Simulation summary

| Compound | Space group | Functional | Remark | Result |
|---|---|---|---|---|
| TiFeRuSi | F-43m, No. 216 | r²SCAN | signs depend on the cell's orientation | d14 0.2 pC/N |
| YBi3Cr4O12 | Pm, No. 6 | r2SCAN+U and HSE06 | signs depend on the cell's orientation | d31 -0.2 pC/N; d32 -0.7 pC/N; d33 0.0 pC/N; d35 0.9 pC/N |
| gamma-barium pentafluoroaluminate | P21, No. 4 | r²SCAN | signs depend on the cell's orientation | d34 -4.9 pC/N; d36 9.9 pC/N |
| ordered Mg0.5Zn0.5Se | R3m, No. 160 | r2SCAN+rVV10 and r2SCAN | signs depend on the cell's orientation | d15 -5.1 pC/N; d22 -1.1 pC/N; d31 -1.3 pC/N; d33 2.5 pC/N |
| Ag4TiTe4 | I-42m | r2SCAN+rVV10 and r2SCAN | signs depend on the cell's orientation | d14 -19.7 pC/N; d36 -5.0 pC/N |
| Cu4ZrSe4 | I-42m, No. 121 | r²SCAN | signs depend on the cell's orientation | d14 -0.4 pC/N; d36 -2.5 pC/N |
| Ba2Ag2SeSF2 | P4mm, No. 99 | r²SCAN | signs depend on the cell's orientation | d15 2.6 pC/N; d31 0.6 pC/N; d33 -0.8 pC/N |
| Cu2SiTe3 | Cc, No. 9 | r2SCAN+rVV10 and r2SCAN | signs depend on the cell's orientation | d31 -0.8 pC/N; d32 -1.2 pC/N; d33 2.9 pC/N; d35 -0.6 pC/N |
| half-Heusler HoNiSb | - | r²SCAN | signs depend on the cell's orientation | d14 6.1 pC/N |
| InAsO3 | R3m, No. 160 | r²SCAN | signs depend on the cell's orientation | d15 -25.2 pC/N; d22 9.6 pC/N; d31 -1.7 pC/N; d33 0.6 pC/N |
| KGeON | Pca21, No. 29 | r²SCAN | signs depend on the cell's orientation | d15 0.6 pC/N; d24 -2.5 pC/N; d31 0.8 pC/N; d32 -2.0 pC/N; d33 0.7 pC/N |
| Zn3In2Te6 | R3, No. 146 | r2SCAN+rVV10 and r2SCAN | signs depend on the cell's orientation | d11 2.8 pC/N; d14 1.0 pC/N; d15 -5.6 pC/N; d22 0.1 pC/N; d31 -0.6 pC/N; d33 0.5 pC/N |
| MgBeO2 | Pna21 | r²SCAN | signs depend on the cell's orientation | d15 -5.6 pC/N; d24 -3.3 pC/N; d31 -3.4 pC/N; d32 -6.3 pC/N; d33 10.8 pC/N |
| SrAg2SnSe3S | P1, No. 1 | r2SCAN+rVV10 and r2SCAN | signs depend on the cell's orientation | d11 -2.4 pC/N; d12 3.9 pC/N; d13 -5.2 pC/N; d14 1.5 pC/N; d15 -23.4 pC/N; d16 -5.2 pC/N |
| wurtzite-stannite Cu2CdGeS4 | Pmn21 | r²SCAN | signs depend on the cell's orientation | d15 -5.5 pC/N; d24 -4.0 pC/N; d31 -1.7 pC/N; d32 -2.3 pC/N; d33 3.4 pC/N |
| ordered AgAlSe0.5S1.5 | C2, No. 5 | r²SCAN | signs depend on the cell's orientation | d34 -9.7 pC/N; d36 -9.1 pC/N |